First-principles data

InFeSc2 in #123; r²SCAN; lowest zone-center optical phonon frequency (negative if imaginary): 120.8 cm⁻¹; reflectivity R(λ = 589 nm): 47.79 %; index of refraction n for 589 nm light: 3.408; absorption index k at 589 nm: 2.584; index of refraction n for 193 nm light: 0.922; absorption index k at 193 nm: 2.046
FeRu3 in Pmm2; r²SCAN; minimum iron–ruthenium bond distance d_min: 2.60 Å; nearest-neighbour spacing d(Ru–Ru): 2.62 Å